Computed values

Hg3CdS4 (space group Pmn21); r2SCAN+rVV10; bulk elastic modulus 62 GPa
trigonal Li3SmBi2 (space group P-3m1, #164); DFT (r2SCAN); bulk elastic modulus 41 GPa
monoclinic Ni2IrCu2Zn2 (space group C2/m, #12); DFT (r2SCAN); bulk elastic modulus 185 GPa
hexagonal CsK2P (space group P6_3mc, #186); r2SCAN+rVV10; bulk elastic modulus 15 GPa
trigonal FeAu2CrS4 (space group P-3m1, #164); DFT (r2SCAN); bulk elastic modulus 93 GPa
monoclinic C14H12O2Se (space group C2/c, #15); r2SCAN+rVV10; bulk elastic modulus 14 GPa
triclinic YPSe2S2 (space group P-1, #2); r2SCAN+rVV10; bulk elastic modulus 24 GPa
rhombohedral NaGaSiO4 (space group R3, #146); DFT (r2SCAN); bulk elastic modulus 72 GPa
tetragonal Nb2Se (space group P4/nmm, #129); r2SCAN+rVV10; bulk elastic modulus 83 GPa
rhombohedral thorium(IV) carbide (ThC) (space group R-3m, #166); DFT (r2SCAN); bulk elastic modulus 132 GPa; vs observed: ThC (Fm-3m): bulk modulus = 125 GPa
CuInSn2O6 (space group R3); MACE-MPA-0 (machine-learned potential); bulk elastic modulus 113 GPa
orthorhombic TaCuZnGa (space group Pmmm, #47); DFT (r2SCAN); bulk elastic modulus 160 GPa
orthorhombic Ti3CoAu (space group Cmcm, #63); DFT (r2SCAN); bulk elastic modulus 137 GPa
monoclinic cesium trichlorotitanate(III) (CsTiCl3) (space group C2/m, #12); r2SCAN+U+rVV10; bulk elastic modulus 20 GPa
tetragonal Zr2CdZn2 (space group P4/mbm, #127); DFT (r2SCAN); bulk elastic modulus 109 GPa
rhombohedral Mg2Co3P (space group R-3m, #166); DFT (r2SCAN); bulk elastic modulus 146 GPa
tetragonal SrLa2Ta2N6 (space group I4/mmm, #139); DFT (r2SCAN); bulk elastic modulus 141 GPa
orthorhombic palladium diarsenide (PdAs2) (space group Pnnm, #58); DFT (r2SCAN); bulk elastic modulus 118 GPa
cubic Zr3TaN (space group Pm-3m, #221); DFT (PBEsol); bulk elastic modulus 168 GPa
hexagonal Sc6IrP2 (space group P-62m, #189); DFT (r2SCAN); bulk elastic modulus 97 GPa
cubic AgPd4Sn (space group F-43m, #216); DFT (r2SCAN); bulk elastic modulus 134 GPa
MnCoB2 (space group Pmc21); DFT (r2SCAN); bulk elastic modulus 256 GPa
cubic CuNi2Te4 (space group Fd-3m, #227); DFT (r2SCAN); bulk elastic modulus 75 GPa
tetragonal Sn2GeSi (space group I-42d, #122); DFT (r2SCAN); bulk elastic modulus 59 GPa